r2SCAN+D3(BJ) gives a two-dimensional crystal of Ag₂BrI (bilayer, parallel stacking, I above a hollow site) (remark: doubtful) an electron affinity of 4.68 eV.
r²SCAN predicts that the (100) surface of MgMo2O7 (space group P21/c) (ending in O over O and Mo, from the bulk band edges) has a surface electron affinity of 5.58 eV.